orthorhombic SrPtZn2Sn in Imm2, orthorhombic by r²SCAN => Fermi-level density of states g(EF) in the presence of SOC 0.49 per eV per atom
CeCo4B4-type YRh4B4 by r²SCAN => shear elastic modulus 103 GPa, tensile modulus 270 GPa
orthorhombic Sr5In2P6(1 0 0) in Pbam, orthorhombic, outermost layer Sr, subsurface P and P, from the bulk band edges by HSE => E_vac − E_CBM 2.97 eV
Ca3HfRh4 in P4/mmm by r²SCAN => shear elastic modulus 41.0 GPa, tensile modulus 107 GPa, Poisson coefficient 0.31, density 7.79 g/cm^3, incompressibility K 93.5 GPa, universal anisotropy 0.10
tetragonal CuCd2GaTe4 in I-42m, tetragonal, valence-band holes by r2SCAN with spin–orbit coupling (remark: The undoped crystal's own electrons and holes change the coefficient by 10 μV/K or more up to 10¹⁹ per cm³ at 900 K, and the second set's often at heavier doping and lower temperature too. Those values hang on the gap, and on giving electrons and holes the same relaxation time. r2SCAN usually makes a gap too narrow. HSE06 gives these bands a gap of 1.09 eV) => Seebeck coefficient at 900 K and a carrier concentration of 1e+18 cm⁻³ 140 uV/K, Seebeck coefficient at 900 K and a carrier concentration of 1e+19 cm⁻³ 417 uV/K, Seebeck coefficient at 900 K and a carrier concentration of 1e+20 cm⁻³ 239 uV/K, Seebeck coefficient at 900 K and a carrier concentration of 1e+21 cm⁻³ 95 uV/K
tetragonal EuIr4B4 in P42/n, tetragonal by r²SCAN => magnetization M 0.00 μB/atom
rhombohedral Li15Nb16O48 in R3, rhombohedral by HSE => maximum absolute local magnetic moment on O (atomic-sphere integration) 0.11 μ_B
orthorhombic V5Al in Cmmm, orthorhombic, at a pressure of 10 GPa by HSE => computed E_gap 0.00 eV
ZrV2 in I4/mmm by r²SCAN => DOS near EF (about ±0.2 eV) 1.171 states/eV per atom, avg. Fermi velocity vF 2.690 10⁵ m/s, direction-averaged Drude plasma frequency 4.204 eV, bare in-plane plasma frequency ωp,ab 4.446 eV, c-axis unscreened plasma energy 3.671 eV, ⟨ρλ⟩ (orientational average) 8.799 10⁻¹⁶ Ω m²
tetragonal NbTiSi in I4/mmm, tetragonal, using the HfTiSi cell parameters by GGA-PBEsol => lowest q = 0 optical phonon frequency ν_opt (minus sign if imaginary) 112.4 cm-1
tetragonal CoMn3N4 in I-42m, tetragonal by r²SCAN => shear elastic modulus 43.3 GPa, tensile modulus 119 GPa, Poisson coefficient 0.38, density 5.33 g/cm^3, incompressibility K 161 GPa, universal anisotropy 0.79
La2O3-type U2N3 by r²SCAN => average interband dielectric loss factor ε″ over the 800–2500 nm band 16
orthorhombic Mg3Ti2O7 in Cmc21, orthorhombic by r²SCAN => conduction-band effective mass 2.70 m₀
orthorhombic Hf2MoB2 in Immm, orthorhombic by r²SCAN => imaginary part of the dielectric constant due to interband transitions at 0.5 eV 74, imaginary part of the dielectric constant due to interband transitions at 0.75 eV 48, imaginary part of the dielectric constant due to interband transitions at 1 eV 34, imaginary part of the dielectric constant due to interband transitions at 1.25 eV 28, imaginary part of the dielectric constant due to interband transitions at 1.5 eV 25, imaginary part of the dielectric constant due to interband transitions at 2 eV 20
tetragonal CdP2, O_P defect, Wyckoff 8b, (x, y, z) = (0.02, 0.02, 0.63) by HSE => (+1/-1) thermodynamic transition level above the valence band edge 1.12 eV, (+1/-1) thermodynamic transition level below the conduction band edge 1.02 eV
tetragonal Fe4PtAl5 in P4/mmm, tetragonal by r²SCAN => n(Fe 3d) per atom summed over filled states 7.0, iron 3d band centre (filled states only, Fermi level at zero) -2.21 eV, n(Pt 5d) per atom summed over filled states 9.1, platinum 5d band centre (filled states only, Fermi level at zero) -4.43 eV, n(Al 3p) per atom summed over filled states 2.4, aluminum 3p band centre (filled states only, Fermi level at zero) -4.31 eV